Calculated properties

Within r²SCAN+rVV10, tetragonal SrRhSi (space group P4/nmm, tetragonal) is found to have a net moment of 0.00 μB/formula unit.

orthorhombic MgCuO₂ (space group Amm2, orthorhombic) was studied in DFT (PBE), where its net moment equals 0.00 μB/formula unit.

Within r²SCAN+rVV10, tetragonal Mo₃Bi (space group P4/nmm, tetragonal) is found to have a net moment of 0.00 μB/formula unit.

monoclinic Pd₅Si (space group C2/m, monoclinic) was studied in DFT (r2SCAN), where its net moment equals 0.00 μB/formula unit.

Within DFT (r2SCAN), tetragonal Sm₃Bi (space group I4̄, tetragonal) (remark: 4f moments left out) is found to have a net moment of 0.4 μB/formula unit.

monoclinic AgVTeO₆ (space group Cc, monoclinic) was studied in r²SCAN+U, where its net moment equals 0.00 μB/formula unit.

orthorhombic CdAtIO₆ (space group P2₁2₁2₁, orthorhombic) was studied in r²SCAN+D4, where its net moment equals 0.00 μB/formula unit.

tetragonal FeCo₂Be₃Si₂ (space group P4/mmm, tetragonal) was studied in DFT (r2SCAN), where its net moment equals 0.00 μB/formula unit.

Within DFT (PBEsol), Ba2RuPbO6 (space group P4/mmm) (remark: another spin order may be lower) is found to have a net moment of 2.73 μB/formula unit.

orthorhombic CrAl₂N₃ (space group Pmmn, orthorhombic) was studied in DFT (PBE) (remark: not the ground state), where its net moment equals 2.84 μB/formula unit.

orthorhombic Na₂MnCl₅ (space group Cmcm, orthorhombic) was studied in r²SCAN+U+rVV10, where its net moment equals 0.00 μB/formula unit.

Within DFT (r2SCAN), triclinic Sr₆Ca₂La (space group P1̄, triclinic) is found to have a net moment of 0.23 μB/formula unit.

Ti4Fe3Ir (space group P4/mmm) was studied in DFT (PBEsol), where its net moment equals 0.52 μB/formula unit.

cubic Ba₂GdRuO₆ (space group Fm3̄m, cubic) was studied in DFT (r2SCAN), where its net moment equals 0.00 μB/formula unit.

orthorhombic chromium(II) chloride (CrCl₂) (space group Pnnm, orthorhombic) was studied in MS2 (remark: in its own antiferromagnetic order), where its net moment equals 0.00 μB/formula unit.

rutile VO2 (space group P42/mnm) was studied in hybrid DFT (HSE06), where its net moment equals 1.00 μB/formula unit.

Within DFT (PBE), trigonal TiHgB (space group P3̄m1, trigonal) is found to have a net moment of 0.00 μB/formula unit.

Within BLYP, tetragonal NbMnCo₃Cu₃ (space group P4̄m2, tetragonal) (remark: another spin order may be lower) is found to have a net moment of 5.00 μB/formula unit.

Within DFT (r2SCAN), CaAl2Si2-type BaCd₂As₂ is found to have a net moment of 0.00 μB/formula unit.

cubic Co₃Al (space group Fm3̄m, cubic) was studied in AM05, where its net moment equals 3.90 μB/formula unit.

cubic NiCu (space group Pm3̄m, cubic) was studied in DFT (LDA), where its net moment equals 0.13 μB/formula unit.

Fe2B2O5 (space group P-1) was studied in r²SCAN+U, where its net moment equals 0.00 μB/formula unit.

Within DFT (r2SCAN), AcCuSi (space group P-6m2) is found to have a net moment of 0.00 μB/formula unit.

Within r²SCAN+U, orthorhombic Ba₂TiReO₆ (space group Pmma, orthorhombic) is found to have a net moment of 0.00 μB/formula unit.

AgSbO3 (space group Fd-3m) was studied in DFT (r2SCAN), where its net moment equals 0.00 μB/formula unit.

trigonal CsTa₉Te₁₆ (space group P3̄m1, trigonal) was studied in r²SCAN+rVV10, where its net moment equals 0.00 μB/formula unit.

Within DFT (r2SCAN), SrNpO4 (space group Cmmm) is found to have a net moment of 0.00 μB/formula unit.

hexagonal Ta₃V₃Si₂Ge (space group P6̄, hexagonal) was studied in DFT (LDA) (remark: another spin order may be lower), where its net moment equals 1.08 μB/formula unit.

monoclinic BaGeO₂(SO₄) (space group P2₁, monoclinic) was studied in DFT (r2SCAN), where its net moment equals 0.00 μB/formula unit.

monoclinic Gd₂IrO₅ (space group P2₁/c, monoclinic) was studied in DFT (r2SCAN) (remark: the magnetic order is undecided), where its net moment equals 1.00 μB/formula unit.

Cd5Ga6O14 (space group Cmc21) was studied in DFT (r2SCAN), where its net moment equals 0.00 μB/formula unit.

Within rev-vdW-DF2, orthorhombic Hg₂CdBr₆ (space group C222, orthorhombic) is found to have a net moment of 0.00 μB/formula unit.